DFT results

Calculations on TeSe2 (C2/m, monoclinic) with r2SCAN+rVV10 yield a density of 5.64 g/cm³, an energy above competing phases of 23 meV/atom and a cohesive energy of 2.63 eV/atom.